Simulation summary

## LiAlSn2O6 [R3]
DFT-PBEsol results
remark: doubtful
hole eff. mass (directional harmonic avg.): 1.977 m_e